Simulation summary

At the DFT (r2SCAN) level, Cr2Ru (Fd-3m, No. 227) shows a modulus of hydrostatic compression of 273 GPa. At the DFT (r2SCAN) level, BiBO3 (P21/c) shows a modulus of hydrostatic compression of 60.7 GPa. According to r2SCAN+rVV10, C24H24N2O8 (P-1, No. 2) has a modulus of hydrostatic compression of 9.8 GPa.